Computed values

Y2HfS5 (Pnma, orthorhombic) was studied in r²SCAN, where its RMS displacement per Cartesian direction of S atoms at 0 K equals 4.9 pm, its RMS displacement per Cartesian direction of S atoms at 300 K equals 8.0 pm, its RMS displacement per Cartesian direction of Y atoms at 0 K equals 3.9 pm, its RMS displacement per Cartesian direction of Y atoms at 300 K equals 8.1 pm, its RMS displacement per Cartesian direction of Hf atoms at 0 K equals 3.1 pm and its RMS displacement per Cartesian direction of Hf atoms at 300 K equals 7.2 pm. Within r²SCAN, Al4CO4 (Cmc21, orthorhombic) is found to have an RMS displacement per Cartesian direction of C atoms at 0 K of 5.0 pm, an RMS displacement per Cartesian direction of C atoms at 300 K of 6.5 pm, an RMS displacement per Cartesian direction of O atoms at 0 K of 5.3 pm, an RMS displacement per Cartesian direction of O atoms at 300 K of 7.5 pm, an RMS displacement per Cartesian direction of Al atoms at 0 K of 4.3 pm and an RMS displacement per Cartesian direction of Al atoms at 300 K of 6.3 pm. Cu2MgSiS4 (Pmn21, orthorhombic) was studied in r²SCAN, where its RMS displacement per Cartesian direction of Cu atoms at 0 K equals 5.3 pm and its RMS displacement per Cartesian direction of Cu atoms at 300 K equals 12.2 pm. Within r²SCAN, Lu2Si2O7 (C2/m) is found to have an RMS displacement per Cartesian direction of O atoms at 0 K of 5.6 pm, an RMS displacement per Cartesian direction of O atoms at 300 K of 8.5 pm, an RMS displacement per Cartesian direction of Si atoms at 0 K of 3.9 pm, an RMS displacement per Cartesian direction of Si atoms at 300 K of 6.1 pm, an RMS displacement per Cartesian direction of Lu atoms at 0 K of 2.9 pm and an RMS displacement per Cartesian direction of Lu atoms at 300 K of 6.4 pm. Within r²SCAN, Pb2ZrTiO6 (I4mm, tetragonal) is found to have an RMS displacement per Cartesian direction of Pb atoms at 0 K of 4.1 pm and an RMS displacement per Cartesian direction of Pb atoms at 300 K of 13.3 pm.